First-principles data

- tetragonal NaAsN$_{2}$ (I$\bar{4}$2d): r²SCAN+rVV10 mass per unit volume 4.23 g/cm3, E$_{hull}$ (compound itself excluded from the hull) 121 meV/atom, cohesive energy per atom 3.60 eV/atom
- tetragonal Ti$_{2}$MnIr$_{2}$AuAl$_{2}$ (P$\bar{4}$m2): DFT (r2SCAN) elastic tensor component C$_{11}$ 347 GPa, elastic tensor component C$_{12}$ 119 GPa, elastic tensor component C$_{13}$ 176 GPa, elastic tensor component C$_{33}$ 286 GPa, elastic tensor component C$_{44}$ 123 GPa, elastic tensor component C$_{66}$ 64.4 GPa
- triclinic Ti$_{2}$VO$_{3}$(PO$_{4}$) (P1): r²SCAN+U and HSE06 highest infrared-active longitudinal optical mode frequency 1178 1/cm
- cubic ordered InAs$_{0.25}$P$_{0.75}$ (P$\bar{4}$3m), Ge$_{\mathrm{P}}$ defect: hybrid DFT (HSE06) zero-phonon energy for electron capture at a centre of charge 0 0.93 eV, lattice reorganization energy λ (e⁻ capture, initial q = 0) 0.25 eV, mean energy of the phonons coupled to electron capture by a center of charge 0 22 meV, HR factor S, lower limit (e⁻ capture, charge state 0) 11.5, classical nonradiative multiphonon (NMP) barrier for electron capture in charge state 0 0.46 eV, emission maximum assuming radiative electron capture by a center of charge 0 0.68 eV
- TiMoIr6 (P-6m2): DFT (r2SCAN) imaginary part of the interband dielectric function at 3 eV 36, imaginary part of the interband dielectric function at 5 eV 12
- GaUBr5 (C2/c): r²SCAN+U electron DOS effective mass 14 m₀, effective density of states in the conduction band at 300 K 1.3e+21 cm⁻³, energy separation to the next conduction band of the same spin 0.00 eV, opposite-spin CB edge relative to the overall CB minimum 1.02 eV, effective mass of a hole (m*$_{h}$) 2.1 m₀, m$_{dh}$* 1.3 m₀
- rhombohedral gallium vanadium oxide Ga$_{3}$VO$_{7}$(11$\bar{2}$0) (R3m), GaO-terminated, with O beneath: DFT (r2SCAN) occupied surface-state energy referenced to the valence band top 0.85 eV, tensile surface stress τ averaged over in-plane directions 5.1 N/m
- rhombohedral rubidium dysprosium sulfide RbDyS$_{2}$ (R$\bar{3}$m), P$_{\mathrm{S}}$ defect: hybrid DFT (HSE06) (remark: further charges may be stable; 4f levels left out) ε(3+/+) − E$_{v}$ 0.63 eV, E$_{c}$ − ε(3+/+) 2.56 eV, ε(+/0) − E$_{v}$ 1.05 eV, E$_{c}$ − ε(+/0) 2.14 eV, ε(0/-) − E$_{v}$ 1.31 eV, E$_{c}$ − ε(0/-) 1.89 eV
- trigonal ordered KMo$_{3}$Se$_{1.5}$S$_{1.5}$ (P$\bar{3}$): r²SCAN+rVV10 V/N 22 Å3/atom
- wurtzstannite copper zinc silicon selenide: DFT (r2SCAN) electron band mass 0.15 m₀
- orthorhombic Li$_{5}$VO(PO$_{4}$)$_{2}$ (Ibam): r²SCAN+U bandgap pressure coefficient α$_{P}$ -12.9 meV/GPa, computed volume deformation potential of the band gap a$_{V}$ 1.15 eV, computed rate of change of the minimum vertical gap with the natural logarithm of volume 1.17 eV, volume dependence of the magnetic moment, ∂ln m/∂ln V 0.06, incompressibility K 88.9 GPa
- rhombohedral copper gold selenide Cu$_{8}$AuSe$_{6}$ (R$\bar{3}$): DFT (r2SCAN) average Bader volume per Cu atom 12.7 Å^3, average Bader volume per Au atom 20.2 Å^3, average Bader volume per Se atom 25.2 Å^3
- monoclinic rubidium lithium tin sulfide RbLiSnS$_{2}$ (C2/m): r²SCAN+rVV10 Li quadrupolar coupling magnitude 0.048 MHz, Li NQR frequency ν$_{NQR}$ (highest line) 0.027 MHz, EFG tensor eigenvalue V$_{zz}$ for Sn -18.2 ×10²¹ V/m², asymmetry parameter η of the Sn EFG tensor 0.26
- CePu2O4 (Fd-3m): r²SCAN+U minimum cerium–oxygen bond distance d$_{min}$ 2.36 angstrom, minimum plutonium–oxygen bond distance d$_{min}$ 2.40 angstrom
- rhombohedral ordered Na$_{0.5}$Li$_{0.5}$CdF$_{3}$ (R3): r²SCAN shifted to the HSE06 gap long-wavelength refractive index 1.48, high-frequency relative permittivity 2.20, optical constant n at 589 nm 1.49, optical anisotropy Δn in the long-wavelength limit 0.011, birefringence at 589 nm 0.011, Abbe number (ν$_{d}$) 69
- R-3m MgAl2Se4(0001) on Imma Ca3GeO(110): r²SCAN+rVV10 interfacial work of separation 0.49 J m-2, minimum distance across the interface d$_{min}$ 1.82 angstrom, interface dipole potential step ΔV 0.09 eV